DFT results

LDA run on monoclinic Na2HgSiSeTe3 in No. 8 finished: unit-cell volume = 462.5 Å³, number of atoms in the cell = 16